DFT results

CaMgZn (Pnma)
functional: DFT (r2SCAN)
enthalpy of formation: -0.21 eV atom⁻¹